First-principles data

| formula | space group | theory | result |
|---|---|---|---|
| C$_{3}$H$_{12}$BN (borane trimethylamine complex) | R3m, #160 | r²SCAN+D3(BJ) | unit cell volume (hexagonal axes, 51 atoms) 390.0 Å³ |
| Pb$_{2}$ZrTiO$_{6}$ (lead zirconate titanate 50/50) | Imm2, #44 | SevenNet-l3i5+D3(BJ) (machine-learned potential) | volume of the conventional unit cell 273.5 Å³; number of atoms in the cell 20 |
| Ba$_{2}$InVO$_{6}$ | P4/mmm, #123 | DFT (r2SCAN) | cell volume V 136.4 Å³; number of formula units Z 1 |
| VNbWC3 | I4mm | r²SCAN+rVV10 | unit-cell volume (12 atoms) 122.9 Å³; volume per atom 10.25 Å³ |